Calculated properties

## MgPo (P63mc)
r²SCAN+rVV10 results
density: 5.32 g/cm³
energy above competing phases: -366 meV/atom
cohesive energy: 2.86 eV/atom
expt.: MgPo (NiAs type, P63/mmc): density 6.7 g/cm³ (calculated from lattice parameters)

## Mo(100) (Im-3m)/Ba3As2O8(01-12) (R-3m) junction
r²SCAN+rVV10 results
remark: this method failed a lab check: work of separation
work of separation: 1.16 J/m²

## RbCsSc2S4 (P-6m2, No. 187)
PBEsol results
volume: 24.2 Å³ per atom

## HgGaS2 (I4/mcm, No. 140)
PET-OMAD-S (machine-learned potential) results
remark: without LO-TO splitting
top optical phonon: 347 cm⁻¹

## MnVF6 (P-1, No. 2)
r²SCAN+U results
mean electron mass: 6.70 electron masses

## V3Si on ZnTe(001)
r2SCAN results
interface energy: 1.44 J/m²

## Ni4PdPt3 (P4/mmm, No. 123)
r2SCAN results
states at Fermi level with spin-orbit coupling: 0.87 per eV per atom

## Sr4Ru6O18Cl (I23, No. 197)
r2SCAN results
mean Bader basin volume (Sr): 17.1 Å³
mean Bader basin volume (Ru): 9.9 Å³
mean Bader basin volume (Cl): 33.7 Å³
mean Bader basin volume (O): 13.1 Å³

## Fr2MnFe(CN)6 (Fm-3m, No. 225)
r²SCAN shifted to the HSE06 gap results
onset of direct absorption at 10 per μm: 5.38 eV
direct absorption at 589 nm: 0.00 per μm
efficiency of an ideal solar cell 0.5 μm thick by direct absorption: 0.0 %

## LiVPO4 (Pnma), double counting: following, bands: r2scan, kelvin: 600
r²SCAN+DMFT at 600 K results
magnetic ions' share of the states at the poorer edge of the gap by DMFT, taken as 0 if there is no gap or a wide band sets it: 0.00 %

## BaTi9C6O6 (C2/m, No. 12)
r2SCAN results
net moment: 0.00 μB per atom

## V3Rh2 (I4/mmm, No. 139)
r2SCAN results
bulk modulus: 211 GPa